First-principles data

Task: estimate the r2SCAN+U+rVV10 shifted to the HSE06 gap result for CsRbMnCl4 in P2_1/m, #11.
Answer: refractive index along the b axis at 589 nm 1.66, refractive index at 589 nm in a direction 46° from the a axis 1.66 and principal index of refraction at λ = 589 nm with vibration direction 24° from c 1.67

Q: What does LDA give for Hf5Ru3 in P4/mmm (on the lattice of Ti5Ru3)?
A: The density of states within about 0.2 eV of the Fermi energy is 0.555 states/eV per atom.

Task: estimate the r²SCAN result for Zr3AlN in Cmcm, #63.
Answer: width of the hyperbolic energy window 0.00 eV, chroma √(a*² + b*²) 4, perceptual lightness L* 75, CIE a* -1, b* color value (+ yellow, − blue) 4 and lowest plasma energy ħω_p over all polarisations 1.83 eV

Q: What does HSE06 give for BaSr in P-6m2, #187?
A: The heat of formation is 0.03 eV per atom.

Task: estimate the r2SCAN shifted to the HSE06 gap result for SrBr2·2H2O in C2/c.
Answer: refractive index approximately perpendicular to (001) at a wavelength of 589 nm 1.72, refractive index at 589 nm in a direction 6° from the a axis 1.78 and refractive index along the b axis at 589 nm 1.78

Task: estimate the HSE06 result for K2Na2F5 in C2/m.
Answer: computed lowest direct bandgap 2.64 eV

Q: What does r²SCAN give for Y2MgIn in P4/mmm, #123?
A: The reflection dip wavelength λ_dip is 410 nm and the reflectivity at the dip is 50 %.

Task: estimate the r²SCAN result for SrMg2Al9 in R-3m, #166.
Answer: cell volume per atom 19.5 Å³/atom

Q: What does r²SCAN give for LaB4C4 in P-6m2, #187 (ε_biax = +2.4% in the (0001) plane, all other strains zero)?
A: The density of states within about 0.2 eV of the Fermi energy is 0.432 states/eV per atom, the energy relative to the unstrained structure is 24.09 meV per atom and the ⟨σ∥⟩ (tension positive) is 11.76 GPa.

Q: What does WC give for the (010) surface of Cd2ZnTe3 in Cc (6.7 Å film) (remark: doubtful: it includes the strain energy of another functional's geometry)?
A: The surface energy per unit area is 0.33 J m⁻².

Task: estimate the r2SCAN+rVV10 result for Na2ZnSn2S6 in Fdd2, #43.
Answer: B/G ratio 2.21, longitudinal speed of sound 3.73 km/s, shear sound velocity 1.98 km/s, vm 2.21 km/s, Debye temperature 225 K and lower limit of lattice thermal conductivity 0.50 W m-1 K-1

Q: What does r2SCAN+rVV10 give for Al(100)/Ba5Sb4(100)?
A: The shortest distance across the interface is 2.92 Å and the interface dipole (ID) is 0.440 eV.